Crystal  Symmetry  Theory  σ_abs/V for a small spherical nanoparticle in water at λ = 400–700 nm [μm²/μm³]  σ_abs/V for a small spherical nanoparticle in water at λ = 700–1350 nm [μm²/μm³]
Pd8ZnSb2  C2/m  r²SCAN  21  5.9
YIrPtSi2  P4/nmm  r²SCAN  16  7.5
IrGaGe2  Cmcm  r²SCAN  8.3  3.4
MgNi2Ga5  Immm  r²SCAN  13  4.1
Ta3WRu2  P4/mmm  r²SCAN  8.8  3.5
EuIr2  Fd-3m  r²SCAN  12  3.0
Zr6AlP2  P-62m  r²SCAN  16  3.2
La2YMg3  P4/mmm  r²SCAN  20  4.7